Simulation summary

RuCuZnGa in Pmmm, Ru-99 Moessbauer spectrometry; r²SCAN; isomer shift at Ru nuclei with respect to a metallic Ru absorber: -0.62 mm/s; Ru quadrupole coupling constant: -0.18 mm/s; electric field gradient (EFG) V_zz at ruthenium nuclei: -2.28 ×10²¹ V/m²; η_Q(Ru): 0.14
BaPd4Ga6 in P-6m2, (30-31) surface; r²SCAN; E_surf: 0.9 J m⁻²
ordered Mg0.5Zn0.5Au in P6_3/mmc; r²SCAN; E_f: -0.4 eV/atom
Y2Rh5CuSi2 in P4/mbm; r²SCAN; real part ε_1 of the complex permittivity for 633 nm light: -5.3; Im(ε) at 633 nm: 26